Computed values

| crystal | functional | mean on site force constant (Cu) [N/m] | mean on site force constant (Sb) [N/m] | mean on site force constant (Se) [N/m] |
|---|---|---|---|---|
| famatinite-type Cu3SbSe4 | r²SCAN | 67 | 152 | 114 |